We ran HSE06 on PbGe2I6 (R-3m) and found that its assured density-of-states mass of the holes in HSE06 is 0.90 mₑ and its mean hole mass within the layers in HSE06 is 0.942 mₑ.